crystal; space group; system; functional; result
BaS6Sn5; #31; temperature: 300; Boltzmann equation in PET-MAD, on a structure that the potential relaxed and DFT didn't; average phonon broadening relative to mode frequency at room temperature from the BTE with a machine-learning force field 16.54 %
Ni2Mn3O8; C2/m; temperature: 300; Boltzmann equation in PET-OMat, on a structure that the potential relaxed and DFT didn't; "average phonon broadening relative to mode frequency at room temperature from the BTE with a machine-learning force field 0.92 %; off-diagonal fraction κ_OD/κ_L at room temperature (phonon Boltzmann transport, MLFF) 1.31 %; fraction of the scattering of heat-carrying phonons arising from four-phonon (4ph) processes at room temperature in a Boltzmann transport calculation with a machine learning interatomic potential (MLIP) 3.1 %; Λ_50 at room temperature (phonon BTE, MLIP) 89.8 nm"
CaMo2O7; #4; temperature: 300; Boltzmann equation in PET-MAD, on a structure that the potential relaxed and DFT didn't; average phonon broadening relative to mode frequency at room temperature from the BTE with a machine-learning force field 20.03 %
Ca2Mn3O8; #12; temperature: 300; Boltzmann equation in PET-OMat, on a structure that the potential relaxed and DFT didn't; "average phonon broadening relative to mode frequency at room temperature from the BTE with a machine-learning force field 0.90 %; off-diagonal fraction κ_OD/κ_L at room temperature (phonon Boltzmann transport, MLFF) 2.00 %; fraction of the scattering of heat-carrying phonons arising from four-phonon (4ph) processes at room temperature in a Boltzmann transport calculation with a machine learning interatomic potential (MLIP) 3.0 %; Λ_50 at room temperature (phonon BTE, MLIP) 46.7 nm"